Calculated properties

1. Ti2Bi2PoS4 in P-6m2: r2SCAN+D4, from the optical spectrum free-carrier plasma energy 5.91 eV
2. SrLi3GeN2 in P2_1/m, wavelength: 633, thickness: 10: r2SCAN+rVV10, from the optical spectrum free-carrier plasma energy 2.94 eV
3. ZnPdZr4 in Cmmm, wavelength: 633, thickness: 10: PBE, from the optical spectrum free-carrier plasma energy 3.11 eV
4. SrAs in R-3m, wavelength: 633, thickness: 10: r2SCAN+rVV10, from the optical spectrum free-carrier plasma energy 1.13 eV
5. Ca2In in Pnma: r2SCAN+rVV10, from the optical spectrum free-carrier plasma energy 1.98 eV
6. MgBaK3Si in P4/nmm: r2SCAN, from the optical spectrum free-carrier plasma energy 2.94 eV
7. Lu2Hf2TaAg3 in P4/mmm, wavelength: 633, thickness: 10: r2SCAN, from the optical spectrum free-carrier plasma energy 4.28 eV
8. NbTaS6 in Pm, wavelength: 633, thickness: 10: r2SCAN, from the optical spectrum free-carrier plasma energy 3.92 eV
9. BeWB in I4_1md, wavelength: 633, thickness: 10: PBEsol, from the optical spectrum free-carrier plasma energy 6.32 eV
10. Li6NiZn2Si3 in Cc: r2SCAN, from the optical spectrum free-carrier plasma energy 4.69 eV
11. In2Mg2Li in Cmmm: r2SCAN, from the optical spectrum free-carrier plasma energy 6.76 eV
12. TaNCl in Pmmn: r2SCAN+rVV10, from the optical spectrum free-carrier plasma energy 4.15 eV
13. BiBaPo8 in R-3m: r2SCAN+rVV10, from the optical spectrum free-carrier plasma energy 2.72 eV
14. Ba2NbO4 in I4/mmm, wavelength: 633, thickness: 10: PBEsol, from the optical spectrum free-carrier plasma energy 3.22 eV
15. thorium monotelluride (ThTe) in P-6m2: r2SCAN+rVV10, from the optical spectrum free-carrier plasma energy 1.52 eV
16. ThYTe4I in Amm2: r2SCAN+rVV10, from the optical spectrum free-carrier plasma energy 3.68 eV
17. Li2BiSb in Fm-3m, wavelength: 300, thickness: 10: r2SCAN, from the optical spectrum free-carrier plasma energy 9.57 eV
18. PtMoMg in F-43m, wavelength: 633, thickness: 10: PBE, from the optical spectrum free-carrier plasma energy 3.49 eV
19. BaLiPo3 in Cmcm: r2SCAN+rVV10, from the optical spectrum free-carrier plasma energy 5.69 eV
20. BiCd6Sr in P4/mmm, wavelength: 633, thickness: 10: PBE, from the optical spectrum free-carrier plasma energy 5.93 eV
21. RhAs in P63/mmc: r2SCAN, from the optical spectrum free-carrier plasma energy 6.40 eV
22. Ru3ScC in Pm-3m: r2SCAN, from the optical spectrum free-carrier plasma energy 4.36 eV
23. PbPd2Mg9 in P4/mmm: r2SCAN, from the optical spectrum free-carrier plasma energy 5.75 eV
24. PtPdLu2 in Fm-3m: r2SCAN, from the optical spectrum free-carrier plasma energy 6.47 eV